Computed values

| Crystal | Space group | Theory | Result | experiment |
|---|---|---|---|---|
| orthorhombic K₂Pt₂Zn | Ibam, No. 72 | PBE | theoretical density 5.93 g/cm^3; decomposition energy (negative if stable) 310 meV atom⁻¹; atomisation energy per atom 2.75 eV atom⁻¹ | - |
| rhombohedral LiCaGa₃ | R3̄m, No. 166 | r²SCAN | theoretical density 4.59 g/cm^3; decomposition energy (negative if stable) 0 meV atom⁻¹; atomisation energy per atom 2.94 eV atom⁻¹; D(EF) 0.12 per eV per atom | - |
| hexagonal GdPtIn | P6̄2m, No. 189 | PBE | theoretical density 11.46 g/cm^3; decomposition energy (negative if stable) -79 meV atom⁻¹; atomisation energy per atom 4.83 eV atom⁻¹; D(EF) 0.86 per eV per atom | - |
| La3Nb2N6 | I4/mmm | PBE | theoretical density 6.77 g/cm^3; decomposition energy (negative if stable) -183 meV atom⁻¹; atomisation energy per atom 6.63 eV atom⁻¹; D(EF) 0.20 per eV per atom | - |
| monoclinic ordered NbI₃.₅Br₀.₅ | Cc, No. 9 | r2SCAN+D4 | theoretical density 5.25 g/cm^3 | - |
| tetragonal Co₂PdS₃ | P4₂/mmc, No. 131 | r2SCAN+rVV10 | theoretical density 4.96 g/cm^3; decomposition energy (negative if stable) 25 meV atom⁻¹; atomisation energy per atom 4.41 eV atom⁻¹ | - |
| Cd2C | Fm-3m | PBEsol | theoretical density 8.100 g/cm^3; mean distance to the closest neighbouring atom 2.508 angstrom; a-axis length 5.791 angstrom; ⟨dNN⟩ (Cd site, 4-fold coordination) 2.508 angstrom | - |
| rhombohedral Fe₄GeTe₂ | R3̄m, No. 166 | r2SCAN+rVV10 | theoretical density 6.76 g/cm^3; atomisation energy per atom 4.16 eV atom⁻¹; D(EF) 0.422 per eV per atom | - |
| rhombohedral LaOF | R3̄m, No. 166 | r2SCAN+rVV10 | theoretical density 6.10 g/cm^3; decomposition energy (negative if stable) -54 meV atom⁻¹; atomisation energy per atom 6.86 eV atom⁻¹ | LaOF (phase not stated): density 6.02 g/cm³ |
| AlSiCN | P3m1 | r²SCAN | theoretical density 3.24 g/cm^3; decomposition energy (negative if stable) 33 meV atom⁻¹; atomisation energy per atom 6.10 eV atom⁻¹ | - |
| orthorhombic YIrPtSi | Cmcm, No. 63 | r²SCAN | theoretical density 11.58 g/cm^3; atomisation energy per atom 6.69 eV atom⁻¹; D(EF) 0.288 per eV per atom | - |
| trigonal KNaMoO₄ | P3, No. 143 | r²SCAN | theoretical density 3.23 g/cm^3; decomposition energy (negative if stable) 19 meV atom⁻¹; atomisation energy per atom 4.95 eV atom⁻¹ | - |
| hexagonal Ti₂Fe₄Zn | P6/mmm, No. 191 | r²SCAN | theoretical density 6.70 g/cm^3; decomposition energy (negative if stable) 132 meV atom⁻¹; atomisation energy per atom 4.28 eV atom⁻¹; D(EF) 0.63 per eV per atom | - |
| monoclinic FeWCl₆ | P2, No. 3 | r2SCAN+U+rVV10 | theoretical density 4.15 g/cm^3; decomposition energy (negative if stable) 22 meV atom⁻¹ | - |
| SrZrGeO5 | C2/c | PBEsol | theoretical density 4.91 g/cm^3 | - |
| triclinic Sr₂C₃ON₄(CO₃) | P1, No. 1 | r2SCAN+rVV10 | theoretical density 3.45 g/cm^3; atomisation energy per atom 6.02 eV atom⁻¹ | - |
| K2MgCdBr6 | Pmn21 | r²SCAN | theoretical density 3.90 g/cm^3; decomposition energy (negative if stable) 2 meV atom⁻¹; atomisation energy per atom 2.89 eV atom⁻¹ | - |
| monoclinic Te₂Se | C2, No. 5 | rev-vdW-DF2 | theoretical density 6.14 g/cm^3 | - |
| orthorhombic Rb₂CuAuF₈ | Fmmm, No. 69 | r²SCAN | theoretical density 4.45 g/cm^3; atomisation energy per atom 3.37 eV atom⁻¹ | - |
| orthorhombic CsAc₂CuSeS₃ | Cmcm, No. 63 | r²SCAN | theoretical density 5.62 g/cm^3; decomposition energy (negative if stable) 0 meV atom⁻¹; atomisation energy per atom 4.79 eV atom⁻¹ | - |
| La3TlH | Pm-3m | r²SCAN | theoretical density 7.64 g/cm^3; decomposition energy (negative if stable) 72 meV atom⁻¹; atomisation energy per atom 3.65 eV atom⁻¹; D(EF) 0.71 per eV per atom | - |
| marcasite-type RuP₂ | Pnnm, No. 58 | r²SCAN | theoretical density 6.19 g/cm^3; decomposition energy (negative if stable) -76 meV atom⁻¹; atomisation energy per atom 5.05 eV atom⁻¹ | density 6.256 g/cm³ (loellingite, 298 K) |
| rhombohedral ordered GeTe₀.₅Se₀.₅ | R3m, No. 160 | r2SCAN+rVV10 | theoretical density 5.84 g/cm^3; atomisation energy per atom 3.43 eV atom⁻¹ | - |
| cubic LiBH₄ | F4̄3m, No. 216 | r2SCAN+rVV10 | theoretical density 0.74 g/cm^3; decomposition energy (negative if stable) 63 meV atom⁻¹; atomisation energy per atom 3.19 eV atom⁻¹ | LiBH4 (orthorhombic, Pnma): density 0.66 g/cm³ |